With GGA-PBEsol, we obtain for Ti6Al2O (P-3m1) a volume of the conventional unit cell of 132.1 Å³ and a number of formula units Z of 1.
Calculations on Ga2Sb2C4N2H16S7 (C2/c) with r2SCAN+rVV10 yield a volume of the unit cell (Z = 4) of 1766 Å³.
Calculations on K2GaO2F (P-3m1) with BEEF-vdW yield a cell volume V (Z = 1) of 86.78 Å³.
Calculations on AlGa3C2O2 (Pm) with PBE+D3(BJ) yield a cell volume of 98.35 Å³, a number of formula units Z of 1 and a volume per atom of 12.29 Å³.
With r2SCAN meta-GGA, we obtain for hemimorphite (Zn4Si2O7(OH)2·H2O) a cell volume (Z = 2) of 459.6 Å³ and a volume per atom of 11.49 Å³.
Calculations on AgIn2AsTe2 (I-4m2) with BEEF-vdW yield a unit cell volume (12 atoms) of 409.0 Å³ and a volume per atom of 34.09 Å³.
Calculations on chromium diselenide (P-3m1) with rev-vdW-DF2 yield a cell volume (Z = 1) of 59.35 Å³.
Calculations on Zn4MnSe4Te (I-4) with HSE06 hybrid DFT yield a unit-cell volume (20 atoms) of 496.7 Å³.
Calculations on PdW23N48 (C222) with r2SCAN meta-GGA yield a unit cell volume of 2972 Å³ and a number of atoms in the cell of 144.
With r2SCAN+U, we obtain for Ni11V8O32 (P-1) a unit cell volume (Z = 1) of 550.3 Å³.
Calculations on cubic antifluorite K2IrCl6 with GGA-PBE yield a unit cell volume (Z = 4) of 985.7 Å³.
With BEEF-vdW, we obtain for vanadium diselenide (P63mc) a unit cell volume of 132.4 Å³, a number of formula units Z of 2 and a volume per atom of 22.06 Å³.
Calculations on calcite-type ScBO3 (R-3c) with AM05 yield a unit-cell volume (hexagonal axes) of 299.5 Å³ and a number of atoms in the cell of 30.
With rev-vdW-DF2, we obtain for AlTi4N3 MAX phase a cell volume of 179.5 Å³, a number of atoms in the cell of 16 and a volume per atom of 11.22 Å³.
With GGA-PBE, we obtain for NaYI2Br2 (P2/m) a cell volume V (18 atoms) of 978.3 Å³.
Calculations on In2GaAlAs4 (R3m) with GGA-PBEsol yield a cell volume (hexagonal axes) of 611.0 Å³, a number of formula units Z of 3 and a volume per atom of 25.46 Å³.
Calculations on Zn2Hg3SeTe4 (Imm2) with GGA-PBEsol yield a unit cell volume of 613.8 Å³, a number of formula units Z of 2 and a volume per atom of 30.69 Å³.
With r2SCAN meta-GGA, we obtain for cobalt disilicide (Pnnm) a conventional cell volume of 78.71 Å³, a number of formula units Z of 2 and a volume per atom of 13.12 Å³.
Calculations on Sc4RhZn2In (R-3m) with r2SCAN meta-GGA yield a unit cell volume (hexagonal axes) of 454.3 Å³ and a number of atoms in the cell of 24.
With r2SCAN meta-GGA, we obtain for BaSrCuAs2 (Cmc21) (remark: doubtful: it relaxed to a cell whose proportions differ from the given one's by over 8%) a volume of the unit cell of 584.4 Å³, a number of formula units Z of 4 and a volume per atom of 29.22 Å³.
Calculations on Mg3GeSe4 (R3m) with r2SCAN+rVV10 yield a volume of the conventional unit cell (hexagonal axes) of 500.9 Å³ and a number of atoms in the cell of 24.
With vdW-DF2, we obtain for Ca2Mg4Zn (R-3m) a unit cell volume (hexagonal axes, 21 atoms) of 550.3 Å³ and a volume per atom of 26.21 Å³.
With r2SCAN meta-GGA, we obtain for MgAg7Ga2Sn2 (Cmmm) a conventional cell volume of 456.7 Å³ and a number of atoms in the cell of 24.
With r2SCAN meta-GGA, we obtain for MgGaSiN3 (Cc) a unit cell volume of 260.7 Å³, a number of atoms in the cell of 24 and a volume per atom of 10.86 Å³.